Calculations on the vacancy-barium pair (V_{O}–Ba_{Hf}) in monoclinic hafnium(IV) oxide [P2_1/c] with HSE yield a total magnetic moment in charge state 0 of 0 Bohr magnetons, a total magnetic moment in charge state -1 of 1 Bohr magnetons, a total magnetic moment in charge state -2 of 0 Bohr magnetons and a total magnetic moment in charge state -3 of 1 Bohr magnetons.
Calculations on beryllium substituting for silicon (Be_{Si}) in 4H-carborundum [P6_3mc] with HSE yield a total magnetic moment in charge state -1 of 1 Bohr magnetons and a total magnetic moment in charge state -2 of 0 Bohr magnetons.